First-principles data

Within DFT-r2SCAN, FeAl3Si2 (space group No. 60) is found to have a heat capacity at constant volume (50 K) of 12.6 J/(mol K), a heat capacity at constant volume (100 K) of 54.0 J/(mol K), a heat capacity at constant volume (200 K) of 108.6 J/(mol K), a heat capacity at constant volume (298 K) of 128.4 J/(mol K), a heat capacity at constant volume (600 K) of 144.0 J/(mol K) and a heat capacity at constant volume (1000 K) of 147.6 J/(mol K). Within r2SCAN+rVV10, Ag2CdGeTe2Se2 (space group No. 42) is found to have a heat capacity at constant volume (50 K) of 96.8 J/(mol K), a heat capacity at constant volume (100 K) of 153.6 J/(mol K), a heat capacity at constant volume (200 K) of 184.8 J/(mol K), a heat capacity at constant volume (298 K) of 192.8 J/(mol K), a heat capacity at constant volume (600 K) of 197.6 J/(mol K) and a heat capacity at constant volume (1000 K) of 199.2 J/(mol K).